{"formula": "CsRu(SO4)2", "sg": "C2/m", "xc": "DFT-r2SCAN", "electrons per atom (filled shells, O 2p)": 4.9, "band centre from the valence band top (filled shells, O 2p) [eV]": -5.09}
{"formula": "La2Cu3Si3", "sg": "Amm2", "xc": "DFT-r2SCAN", "electrons per atom (filled shells, Si 3p)": 3.2, "band centre from the Fermi level (filled shells, Si 3p) [eV]": -2.82}
{"formula": "LaCeRu2Sn2", "sg": "Cm", "xc": "DFT-r2SCAN", "electrons per atom (filled shells, Ce 4f)": 1.1, "band centre from the Fermi level (filled shells, Ce 4f) [eV]": -1.52, "electrons per atom (filled shells, Ru 4d)": 7.4, "band centre from the Fermi level (filled shells, Ru 4d) [eV]": -2.37, "electrons per atom (filled shells, Sn 5s)": 1.3, "band centre from the Fermi level (filled shells, Sn 5s) [eV]": -7.78}
{"formula": "V3Pd", "sg": "Cmmm", "xc": "DFT-r2SCAN", "electrons per atom (filled shells, V 3d)": 3.9, "band centre from the Fermi level (filled shells, V 3d) [eV]": -1.60, "electrons per atom (filled shells, Pd 4d)": 9.2, "band centre from the Fermi level (filled shells, Pd 4d) [eV]": -3.72}
{"formula": "PbYPuO6", "sg": "P-31c", "xc": "r2SCAN+U", "electrons per atom (filled shells, Pb 6s)": 1.8, "band centre from the valence band top (filled shells, Pb 6s) [eV]": -5.40, "electrons per atom (filled shells, Pb 6p)": 0.8, "band centre from the valence band top (filled shells, Pb 6p) [eV]": -3.25, "electrons per atom (filled shells, Y 4d)": 1.1, "band centre from the valence band top (filled shells, Y 4d) [eV]": -2.75}
{"formula": "Y2CoIr4P3", "sg": "P-4m2", "xc": "DFT-r2SCAN", "electrons per atom (filled shells, Y 4d)": 2.2, "band centre from the Fermi level (filled shells, Y 4d) [eV]": -3.32, "electrons per atom (filled shells, Co 3d)": 7.7, "band centre from the Fermi level (filled shells, Co 3d) [eV]": -2.72, "electrons per atom (filled shells, Ir 5d)": 7.9, "band centre from the Fermi level (filled shells, Ir 5d) [eV]": -3.91}
{"formula": "Sc6P5Se", "sg": "C2/m", "xc": "DFT-r2SCAN", "electrons per atom (filled shells, Sc 3d)": 1.8, "band centre from the Fermi level (filled shells, Sc 3d) [eV]": -3.18, "electrons per atom (filled shells, P 3p)": 4.1, "band centre from the Fermi level (filled shells, P 3p) [eV]": -3.10, "electrons per atom (filled shells, Se 4p)": 4.7, "band centre from the Fermi level (filled shells, Se 4p) [eV]": -4.48}
{"formula": "In3PaBr7", "sg": "Cm", "xc": "r2SCAN+rVV10", "electrons per atom (filled shells, In 5s)": 1.9, "band centre from the valence band top (filled shells, In 5s) [eV]": -3.28, "electrons per atom (filled shells, In 5p)": 0.9, "electrons per atom (filled shells, Pa 6d)": 2.2, "electrons per atom (filled shells, Pa 5f)": 1.8, "band centre from the valence band top (filled shells, Pa 5f) [eV]": -1.18}
{"formula": "Sc2Ni2Zn", "sg": "Immm", "xc": "DFT-r2SCAN", "electrons per atom (filled shells, Sc 3d)": 2.0, "band centre from the Fermi level (filled shells, Sc 3d) [eV]": -2.03, "electrons per atom (filled shells, Ni 3d)": 8.9, "band centre from the Fermi level (filled shells, Ni 3d) [eV]": -2.17, "electrons per atom (filled shells, Zn 3d)": 9.9, "band centre from the Fermi level (filled shells, Zn 3d) [eV]": -7.30}
{"formula": "FeNi2Pt", "sg": "P4/mmm", "xc": "DFT-r2SCAN", "electrons per atom (filled shells, Fe 3d)": 6.5, "band centre from the Fermi level (filled shells, Fe 3d) [eV]": -3.93, "electrons per atom (filled shells, Ni 3d)": 8.8, "band centre from the Fermi level (filled shells, Ni 3d) [eV]": -2.31, "electrons per atom (filled shells, Pt 5d)": 9.1, "band centre from the Fermi level (filled shells, Pt 5d) [eV]": -4.16}
{"formula": "ThWO4(TeO3)", "sg": "P2_1/c", "xc": "DFT-r2SCAN", "electrons per atom (filled shells, Te 5s)": 1.4, "band centre from the valence band top (filled shells, Te 5s) [eV]": -8.05, "electrons per atom (filled shells, Te 5p)": 1.8, "band centre from the valence band top (filled shells, Te 5p) [eV]": -4.15, "electrons per atom (filled shells, O 2p)": 4.8, "band centre from the valence band top (filled shells, O 2p) [eV]": -2.46}
{"formula": "MnCu5In2", "sg": "P4/mmm", "xc": "DFT-r2SCAN", "electrons per atom (filled shells, Mn 3d)": 5.6, "band centre from the Fermi level (filled shells, Mn 3d) [eV]": -3.33, "electrons per atom (filled shells, Cu 3d)": 9.8, "band centre from the Fermi level (filled shells, Cu 3d) [eV]": -3.30, "electrons per atom (filled shells, In 5s)": 1.3, "band centre from the Fermi level (filled shells, In 5s) [eV]": -6.63}
{"formula": "MgIn2Ge", "sg": "P4/mmm", "xc": "DFT-r2SCAN", "electrons per atom (filled shells, In 5s)": 1.3, "band centre from the Fermi level (filled shells, In 5s) [eV]": -5.14, "electrons per atom (filled shells, In 5p)": 2.1, "band centre from the Fermi level (filled shells, In 5p) [eV]": -3.92, "electrons per atom (filled shells, Ge 4s)": 1.7, "band centre from the Fermi level (filled shells, Ge 4s) [eV]": -7.67}
{"formula": "TaAgAu2", "sg": "R3m", "xc": "DFT-r2SCAN", "electrons per atom (filled shells, Ta 5d)": 4.1, "band centre from the Fermi level (filled shells, Ta 5d) [eV]": -2.53, "electrons per atom (filled shells, Ag 4d)": 9.9, "band centre from the Fermi level (filled shells, Ag 4d) [eV]": -4.61, "electrons per atom (filled shells, Au 5d)": 9.6, "band centre from the Fermi level (filled shells, Au 5d) [eV]": -5.00}
{"formula": "BS2", "sg": "P2_1/c", "xc": "r2SCAN+rVV10", "electrons per atom (filled shells, B 2p)": 2.3, "electrons per atom (filled shells, S 3p)": 4.2, "band centre from the valence band top (filled shells, S 3p) [eV]": -3.38}
{"formula": "Au2Zn", "sg": "Cmcm", "xc": "DFT-r2SCAN", "electrons per atom (filled shells, Au 5d)": 9.8, "band centre from the Fermi level (filled shells, Au 5d) [eV]": -4.89, "electrons per atom (filled shells, Zn 3d)": 10, "band centre from the Fermi level (filled shells, Zn 3d) [eV]": -7.86}